Computed values

Calculations on Cd1 Hg2 Mg2 Te5 (C222, no. 21) with HSE06 yield a conventional cell volume of 1388 Å³ and a number of atoms in the cell of 40.